Hf4Ni3P8 in P-4m2; r²SCAN; CIELAB lightness: 77; CIELAB a* (+ red, − green): 1; b* (CIELAB color): 3; chroma in the CIE L*a*b* colour space: 3